Crystal; Space group; Functional; net magnetic moment μ [Bohr magnetons per atom]
NiAs-type CoSe; -; DFT (r2SCAN); 0.70
RbCu2CrS4; Ama2; DFT (r2SCAN); 0.12
SrMnPtO6; P312; DFT (r2SCAN); 0.00
V2Pd8Pt; C2/m; DFT (r2SCAN); 0.29